compound & symmetry & case & experimental value & method & remark & result \\
\hline
C7H4N2O2Se & P21 & - & - & r²SCAN+rVV10 & - & minimum C–H interatomic distance 1.08 Å; minimum C–N interatomic distance 1.16 Å; minimum O–N interatomic distance 1.22 Å; smallest carbon–carbon separation d$_{min}$ 1.38 Å; minimum C–Se interatomic distance 1.86 Å \\
tetragonal NiTaO$_4$ & No. 109 & double counting: following, kelvin: 600 & - & r²SCAN+DMFT at 600 K, paramagnetic & - & paramagnetic DMFT band gap 0.0 eV; maximum single-axis long-lived local moment of the paramagnetic phase from DMFT 0.90 μB; largest equal-time local moment along one axis in DMFT 1.36 μB \\
Sc3PN & Cmcm & - & - & r²SCAN & - & bulk modulus B 123 GPa \\
cubic Mg$_2$PtAg & No. 225 & - & - & SCAN & - & calculated E$_g$ 0.0 eV \\
triclinic Ta$_7$Nb$_2$Pd & No. 2 & - & - & r²SCAN & - & DOS at E$_F$ with SOC 0.96 per eV per atom \\
hexagonal VZnGa & No. 194 & - & - & r²SCAN+D3(BJ) & - & ΔH$_f$ -0.1 eV/atom \\
rhombohedral PtAu$_8$Ag$_6$ & No. 148 & neutral Ag-on-Au antisite defect (next to 6 Ag and 7 Au), supercell size: 30 atoms, reference: pure elements & - & PET-MAD-S 1.6 (machine-learned potential) & - & E$_{form}$ 0.0 eV \\
orthorhombic La$_2$CoNi$_9$ & No. 71 & - & - & r²SCAN & - & net spin moment 0.4 Bohr magnetons per atom \\
TaTiHf2Nb2Si4 & P2/m & - & - & PET-OMat-S (machine-learned potential) & - & ΔH$_f$ -0.7 eV/atom \\
MoRh & P-6m2 & - & - & r²SCAN & - & volumetric mass density 11.37 g/cc; nearest-neighbor distance averaged over all atoms 2.724 Å; a-axis length 2.754 Å; unit-cell parameter c 4.423 Å; average distance from the Rh site to its 12 nearest neighbors 2.739 Å \\
triclinic Cs$_3$Pu$_2$Cl$_8$ & No. 2 & - & - & r²SCAN+rVV10 shifted to the HSE06 gap & - & calculated offset of the absorption onset above the band gap 0.01 eV; optical absorption coefficient for vertical transitions at a wavelength of 589 nm 0.83 per μm \\
orthorhombic Na$_3$Zn$_2$P$_3$ & No. 74 & nonmagnetic calculation & - & r²SCAN & - & volumetric mass density 3.08 g/cc; cohesive energy (E$_{coh}$) 2.50 eV/atom \\
monoclinic MgZrTiO$_5$ & No. 12 & - & - & r²SCAN & doubtful & electron effective mass m* 3.49 m₀ \\
orthorhombic Y$_2$Ir$_2$Ge & No. 71 & - & - & r²SCAN & - & net spin moment 0.0 Bohr magnetons per atom \\
tetragonal Ba$_2$AuInO$_4$ & No. 123 & - & - & r²SCAN shifted to the HSE06 gap & - & n$_∞$ 2.07; high-frequency dielectric constant 4.28; refractive index at 589 nm 2.14; static electronic birefringence 0.107; birefringence at 589 nm 0.129; reciprocal dispersive power 20 \\
monoclinic Ti$_2$GeWN$_6$ & No. 11 & - & - & r²SCAN & - & volumetric mass density 5.88 g/cc; cohesive energy (E$_{coh}$) 5.96 eV/atom; Fermi-level density of states 0.13 per eV per atom \\
monoclinic Ag$_2$HfTe$_3$ & No. 11 & - & - & r²SCAN+rVV10 & - & principal EFG component V$_{zz}$ at the Hf site 8.06 ×10²¹ V/m²; Hf quadrupolar asymmetry parameter η$_Q$ 0.86; unsigned quadrupole coupling constant (QCC) of Hf 657 MHz; highest nuclear quadrupole resonance frequency of hafnium 130 MHz \\
rhombohedral Na$_4$FeIn$_3$O$_8$ & No. 166 & - & - & HSE06 & - & magnitude of the largest Fe magnetic moment within atomic spheres 4.11 μB \\
NaCl-type magnesium selenide & - & substitutional Zn impurity at the Mg site & - & r²SCAN with HSE06 band edges & - & no. of unpaired electrons for defect charge +1 1; no. of unpaired electrons for defect charge 0 0.00 \\
hexagonal Zr$_4$SiC$_2$P & No. 187 & - & - & HSE06 & - & V/N 16 A^3/atom \\
Ca3Ge2P4 & P21/c & - & - & r²SCAN+rVV10 & without LO-TO splitting & top zone-centre optical mode 375 cm⁻¹ \\
chalcopyrite cadmium silicon diarsenide & - & - & band gap = 1.55 eV (chalcopyrite, at Γ) & HSE06, with r²SCAN's spin-orbit correction & - & calculated energy gap of the cell's light-absorbing material 1.64 eV \\
monoclinic TlBiP$_2$Se$_6$ & No. 14 & - & - & r²SCAN+rVV10 & - & energy above hull (E$_{hull}$) 0.0 meV atom⁻¹; cohesive energy (E$_{coh}$) 3.13 eV/atom; volumetric mass density 5.90 g/cc; formation energy with SOC -0.269 eV/atom \\
Lu2Pd2In & P4/mbm & - & - & r²SCAN & - & unsigned quadrupole coupling constant (QCC) of Pd 189 MHz; highest nuclear quadrupole resonance frequency of palladium 56.5 MHz; principal EFG component V$_{zz}$ at the In site 10.3 ×10²¹ V/m²; In quadrupolar asymmetry parameter η$_Q$ 0.00; unsigned quadrupole coupling constant (QCC) of In 193 MHz; highest nuclear quadrupole resonance frequency of indium 32.1 MHz \\